Simulation summary

Crystal	Space group	Case	Functional	Remark	Result
Be$_{2}$SnSiP$_{4}$	I$\bar{4}$, no. 82	free carriers (electrons)	HSE06 + SOC	-	maximum PF/τ at 300 K with a Seebeck coefficient of at least 100 μV/K in magnitude 3.1 ×10¹⁰ W/(m K² s)
BiBO$_{3}$	P2$_{1}$/c, no. 14	p-type transport	r2SCAN + SOC	-	maximum power factor divided by relaxation time at 300 K 4.7 ×10¹⁰ W/(m K² s); maximum power factor divided by relaxation time at 600 K 14 ×10¹⁰ W/(m K² s); maximum power factor divided by relaxation time at 900 K 23 ×10¹⁰ W/(m K² s)
RbSn$_{2}$Cl$_{5}$	I4/mcm, no. 140	p-type transport	r2SCAN + SOC	-	maximum power factor divided by relaxation time at 300 K 13 ×10¹⁰ W/(m K² s); maximum power factor divided by relaxation time at 600 K 16 ×10¹⁰ W/(m K² s); maximum power factor divided by relaxation time at 900 K 16 ×10¹⁰ W/(m K² s)
BaAu$_{2}$SiS$_{4}$	I222, no. 23	free carriers (electrons)	r2SCAN + SOC	-	maximum power factor divided by relaxation time at 300 K 2.4 ×10¹⁰ W/(m K² s); maximum power factor divided by relaxation time at 600 K 8.3 ×10¹⁰ W/(m K² s); maximum power factor divided by relaxation time at 900 K 17 ×10¹⁰ W/(m K² s)
Sr5Sn2P6	Pbam	holes	r2SCAN + SOC	The undoped crystal's own electrons and holes change the coefficient by 10 μV/K or more up to 10¹⁸ per cm³ at 600 K and up to 10¹⁹ at 900 K, and the second set's often at heavier doping and lower temperature too. Those values hang on the gap, and on giving electrons and holes the same relaxation time. r2SCAN usually makes a gap too narrow. HSE06 gives these bands a gap of 1.02 eV	maximum power factor divided by relaxation time at 300 K 14 ×10¹⁰ W/(m K² s); maximum power factor divided by relaxation time at 600 K 21 ×10¹⁰ W/(m K² s); maximum power factor divided by relaxation time at 900 K 26 ×10¹⁰ W/(m K² s)
tetragonal Ba$_{2}$YTaO$_{6}$	-	free carriers (electrons)	r2SCAN + SOC	-	maximum power factor divided by relaxation time at 300 K 21 ×10¹⁰ W/(m K² s); maximum power factor divided by relaxation time at 600 K 56 ×10¹⁰ W/(m K² s); maximum power factor divided by relaxation time at 900 K 89 ×10¹⁰ W/(m K² s)
La3Ge3Cl2	C2/m	electrons	HSE06 + SOC	-	maximum power factor divided by relaxation time at 300 K 0.54 ×10¹⁰ W/(m K² s); maximum power factor divided by relaxation time at 600 K 2.2 ×10¹⁰ W/(m K² s); maximum power factor divided by relaxation time at 900 K 5.6 ×10¹⁰ W/(m K² s)
Tb2O2S	P-3m1	electrons	HSE06	-	maximum PF/τ at 600 K with a Seebeck coefficient of at least 100 μV/K in magnitude 20 ×10¹⁰ W/(m K² s)
SrSb$_{2}$	P2$_{1}$/m, no. 11	p-type transport	r2SCAN + SOC	The undoped crystal's own electrons and holes change the coefficient by 10 μV/K or more up to 10¹⁹ per cm³ at 300 K, up to 10²⁰ at 600 K and up to 10²⁰ at 900 K, and the second set's often at heavier doping and lower temperature too. Those values, of which some even have their sign reversed, hang on the gap, and on giving electrons and holes the same relaxation time. r2SCAN usually makes a gap too narrow. HSE06 gives these bands a gap of 0.07 eV	maximum PF/τ at 600 K with a Seebeck coefficient of at least 100 μV/K in magnitude 20 ×10¹⁰ W/(m K² s)
NaSn(C$_{2}$O$_{4}$)F·H$_{2}$O	P$\bar{1}$, no. 2	p-type transport	r2SCAN + SOC	-	maximum power factor divided by relaxation time at 300 K 7.2 ×10¹⁰ W/(m K² s); maximum power factor divided by relaxation time at 600 K 12 ×10¹⁰ W/(m K² s); maximum power factor divided by relaxation time at 900 K 14 ×10¹⁰ W/(m K² s)
Al$_{2}$Si$_{2}$O$_{7}$	C2/m, no. 12	free carriers (electrons)	r2SCAN + SOC	-	maximum power factor divided by relaxation time at 300 K 2.7 ×10¹⁰ W/(m K² s); maximum power factor divided by relaxation time at 600 K 7.6 ×10¹⁰ W/(m K² s); maximum power factor divided by relaxation time at 900 K 14 ×10¹⁰ W/(m K² s)
rhombohedral Ca$_{3}$SiO$_{5}$	R3m, no. 160	free carriers (electrons)	HSE06 + SOC	-	maximum power factor divided by relaxation time at 300 K 2.8 ×10¹⁰ W/(m K² s); maximum power factor divided by relaxation time at 600 K 7.9 ×10¹⁰ W/(m K² s); maximum power factor divided by relaxation time at 900 K 14 ×10¹⁰ W/(m K² s)
beta-TeO$_{2}$	-	free carriers (electrons)	HSE06 + SOC	-	maximum power factor divided by relaxation time at 300 K 7.0 ×10¹⁰ W/(m K² s); maximum power factor divided by relaxation time at 600 K 19 ×10¹⁰ W/(m K² s); maximum power factor divided by relaxation time at 900 K 33 ×10¹⁰ W/(m K² s)
RhTaO$_{4}$	I4$_{1}$md, no. 109	p-type transport	HSE06 + SOC	-	maximum power factor divided by relaxation time at 300 K 9.5 ×10¹⁰ W/(m K² s); maximum power factor divided by relaxation time at 600 K 21 ×10¹⁰ W/(m K² s); maximum power factor divided by relaxation time at 900 K 28 ×10¹⁰ W/(m K² s)
MgCd$_{2}$Te$_{3}$	Cc, no. 9	p-type transport	r2SCAN + SOC	-	maximum power factor divided by relaxation time at 300 K 6.6 ×10¹⁰ W/(m K² s); maximum power factor divided by relaxation time at 600 K 19 ×10¹⁰ W/(m K² s); maximum power factor divided by relaxation time at 900 K 31 ×10¹⁰ W/(m K² s)
Li$_{2}$Ga$_{2}$GeS$_{6}$	Fdd2, no. 43	free carriers (electrons)	r2SCAN + SOC	-	maximum power factor divided by relaxation time at 300 K 8.2 ×10¹⁰ W/(m K² s); maximum power factor divided by relaxation time at 600 K 12 ×10¹⁰ W/(m K² s); maximum power factor divided by relaxation time at 900 K 12 ×10¹⁰ W/(m K² s)